{"formula": "Hf4RhIr3", "sg": "I4/mmm", "xc": "DFT-r2SCAN", "colour parameter L*": 72, "colour parameter a*": 7, "CIELAB b* (+ yellow, − blue)": 11, "C* (CIELAB color)": 13}
{"formula": "Ag6GeO4(SO4)", "sg": "I41/amd", "xc": "DFT-r2SCAN", "colour parameter L*": 51, "colour parameter a*": 0.00, "CIELAB b* (+ yellow, − blue)": -3, "C* (CIELAB color)": 3}